According to r2SCAN + SOC, monoclinic La₂N₂S (C2/c) (remark: The undoped crystal's own electrons and holes change the coefficient by 10 μV/K or more up to 10¹⁹ per cm³ at 900 K, and the second set's often at heavier doping and lower temperature too. Those values hang on the gap, and on giving electrons and holes the same relaxation time. r2SCAN usually makes a gap too narrow. HSE06 gives these bands a gap of 1.26 eV) has an intrinsic carrier concentration at 600 K of 6.4e+16 cm^-3 and an intrinsic carrier concentration at 900 K of 2.2e+18 cm^-3.